{"formula": "wurtzite BeO", "sg": "P63mc", "case": "vacancy of Be next to a vacancy of Be", "xc": "HSE06", "remark": "v_Be–v_Be(+1) can rearrange into a lower defect; the host may rearrange around v_Be–v_Be(+1); v_Be–v_Be can rearrange into a lower defect", "(1+/0) charge transition level above the VBM [eV]": 1.17, "(1+/0) charge transition level below the CBM [eV]": 8.40}
{"formula": "strontium dialuminate", "sg": "C2/c", "case": "Cl_O, Wyck. 4e, frac. coords [0, 0.47, 0.25]", "xc": "DD-RSH-CAM", "(1+/1-) charge transition level above the VBM [eV]": 7.28, "(1+/1-) charge transition level below the CBM [eV]": 0.77}
{"formula": "Ag2BeGeS4", "sg": "I-4", "case": "Sr_Ag, 2c (0, 0.5, 0.25)", "xc": "r²SCAN with HSE06 band edges", "remark": "further charges may be stable", "(1+/1-) charge transition level above the VBM [eV]": 2.15, "(1+/1-) charge transition level below the CBM [eV]": 0.51}
{"formula": "Y2OS2", "sg": "P2_1/c", "case": "S_i", "xc": "r²SCAN with HSE06 band edges", "remark": "further charges may be stable", "(2+/0) charge transition level above the VBM [eV]": 0.54, "(2+/0) charge transition level below the CBM [eV]": 3.04, "(0/2-) charge transition level above the VBM [eV]": 2.58, "(0/2-) charge transition level below the CBM [eV]": 1.00}
{"formula": "SrBi2O4", "sg": "C2/m", "case": "interstitial O", "xc": "HSE06", "(2+/0) charge transition level above the VBM [eV]": 0.72, "(2+/0) charge transition level below the CBM [eV]": 3.06, "(0/1-) charge transition level above the VBM [eV]": 2.04, "(0/1-) charge transition level below the CBM [eV]": 1.74, "(1-/2-) charge transition level above the VBM [eV]": 2.21, "(1-/2-) charge transition level below the CBM [eV]": 1.58}
{"formula": "ZnAu2F8", "sg": "P2_1/c", "case": "Li_Zn", "xc": "r²SCAN with HSE06 band edges", "remark": "further charges may be stable", "(0/1-) charge transition level above the VBM [eV]": 1.49, "(0/1-) charge transition level below the CBM [eV]": 2.43}
{"formula": "stannite-type Cu2CdSiTe4", "case": "Mg_Cu", "xc": "HSE06", "(1+/0) charge transition level above the VBM [eV]": 1.27, "(1+/0) charge transition level below the CBM [eV]": 0.02}
{"formula": "α-quartz SiO2", "sg": "P3221", "case": "Mg on Si's site next to interstitial F", "xc": "PBE0", "remark": "Mg_Si–F_i(0) can rearrange into a lower defect; Mg_Si–F_i(-1) can rearrange into a lower defect; Mg_Si–F_i can rearrange into a lower defect", "(0/1-) charge transition level above the VBM [eV]": 2.32}
{"formula": "zinc tungstate", "sg": "P2/c", "case": "V_Zn", "xc": "HSE06", "(3+/2+) charge transition level above the VBM [eV]": 0.56, "(3+/2+) charge transition level below the CBM [eV]": 3.83}
{"formula": "RuGa2", "sg": "Fddd", "case": "H_i", "xc": "HSE06", "(1+/0) charge transition level above the VBM [eV]": 0.58, "(1+/0) charge transition level below the CBM [eV]": 0.00}
{"formula": "m-zirconia", "case": "Sc_Zr-Ti_Zr complex", "xc": "HSE06", "remark": "the host may rearrange around Sc_Zr–Ti_Zr(+1); the host may rearrange around Sc_Zr–Ti_Zr(+2)", "(2+/1+) charge transition level above the VBM [eV]": 0.32, "(2+/1+) charge transition level below the CBM [eV]": 4.89}
{"formula": "K3Ag3As2", "sg": "R-3m", "case": "O_As", "xc": "r²SCAN+rVV10 with HSE06 band edges", "(1+/1-) charge transition level above the VBM [eV]": 1.42, "(1+/1-) charge transition level below the CBM [eV]": 0.22}
{"formula": "orthorhombic strontium stannate", "sg": "Pnma", "case": "Al_Sn", "xc": "HSE06", "(2+/1+) charge transition level above the VBM [eV]": 0.28, "(2+/1+) charge transition level below the CBM [eV]": 3.25, "(1+/1-) charge transition level above the VBM [eV]": 0.94, "(1+/1-) charge transition level below the CBM [eV]": 2.59}
{"formula": "spinel Er2MgSe4", "case": "H_i", "xc": "DD-RSH-CAM", "remark": "4f levels left out", "(1+/1-) charge transition level above the VBM [eV]": 1.81, "(1+/1-) charge transition level below the CBM [eV]": 0.82}
{"formula": "glassy La18.18Si18.18O63.64", "case": "Ca_La, average over sites", "xc": "r²SCAN", "remark": "the same calculation in HSE06 failed its lab check; a learned potential made the glass", "(0/1-) charge transition level above the VBM [eV]": 0.49}
{"formula": "baddeleyite-type hafnium oxide", "case": "Ti_Hf-N_i complex", "xc": "r²SCAN", "remark": "Ti_Hf–N_i can rearrange into a lower defect", "(3+/2+) charge transition level above the VBM [eV]": 0.55, "(2+/1+) charge transition level above the VBM [eV]": 1.08, "(1+/1-) charge transition level above the VBM [eV]": 1.87}